* Ga₂Te₃ in Cc, No. 9, gap: G0W0, wavelength: 532, pitch: 239, height: 266: Meep, on r2SCAN with the gap of G0W0 from r2SCAN efficiency of a flat lens's zone at 532 nm 11 %